We ran isotropic Eliashberg theory in r2SCAN on Sc2O in I41/amd and found that its isotropic Eliashberg T$_{c}$ (r2SCAN, SOC-corrected where applicable) is 0.0 K.

When alpha-titanium in P6$_{3}$/mmc is calculated with isotropic Eliashberg theory in r2SCAN, the isotropic Eliashberg T$_{c}$ (r2SCAN, SOC-corrected where applicable) is 2.1 K.

When Ti$_{3}$C$_{2}$N in P$\bar{3}$m1 (spin-orbit: if heavy) is calculated with isotropic Eliashberg theory in r2SCAN, the isotropic Eliashberg T$_{c}$ (r2SCAN, SOC-corrected where applicable) is 0.0 K.

We ran Eliashberg theory (on r2SCAN's linear response, with PBEsol's spin-orbit correction) on TiTa7 in R-3m (spin-orbit: if heavy) and found that its isotropic Eliashberg T$_{c}$ (r2SCAN, SOC-corrected where applicable) is 11.7 K, its anisotropic Eliashberg Tc with the r2SCAN functional (incl. SOC correction, if any) is 11.9 K, its r2SCAN electron-phonon coupling constant λ including any spin-orbit correction is 1.23, its logarithmic average phonon frequency ω$_{log}$ in r2SCAN, including any spin-orbit correction is 12.0 meV, its γ (r2SCAN, with SOC correction if any) is 58.81 mJ/(mol K²) and its defect-free London length λ$_{L}$ calculated with r2SCAN, including the spin-orbit correction if any is 45 nm.

When Li$_{2}$LaGa$_{4}$ in R$\bar{3}$m is calculated with isotropic Eliashberg theory in r2SCAN, the isotropic Eliashberg T$_{c}$ (r2SCAN, SOC-corrected where applicable) is 0.1 K.